Calculated properties

In the lab, CSi (cubic, F-43m) shows a surface ionisation energy of 7 eV (photoemission threshold). DFT (r2SCAN) predicts that the (01-12) surface of 33R-CSi (Si-terminated, with C (out of CSi) and Si beneath, from the bulk band edges) has a surface ionization energy of 5.82 eV.
r2SCAN+U gives the (11-20) surface of Y3VO6 (space group R-3) (ending in O over 2 Y, from the bulk band edges) a surface ionization energy of 4.25 eV.
DFT (r2SCAN) gives the (01-12) surface of Ba2C6CaN6O6 (space group R-3, rhombohedral) (terminated by O (out of BaO), with Ba (out of BaO) and C beneath, from the bulk band edges) a surface ionization energy of 6.58 eV.
r2SCAN+D3(BJ)-ATM predicts that the (001) surface of BiCuO3 (space group P21/c, monoclinic) (slab thickness = 12.6 Å) has a surface ionization energy of 5.60 eV.
r2SCAN+rVV10 predicts that the (10-1) surface of PSe (space group P21/c, monoclinic) (Se-terminated, with P beneath, from the bulk band edges) has a surface ionization energy of 5.78 eV.
DFT (r2SCAN) gives the (001) surface of BaO7S2 (space group P-1, triclinic) (terminated by a half-occupied layer of Ba, with 3 O beneath, from the bulk band edges) a surface ionization energy of 6.58 eV.
r2SCAN+U gives the (001) surface of Ba2Mn(PO4)2 (space group P21/c) (ending in O over Ba and PO2, from the bulk band edges) a surface ionization energy of 4.58 eV.
DFT (r2SCAN) predicts that the (010) surface of InNbO4 (space group P2/c) has a surface ionization energy of 7.31 eV.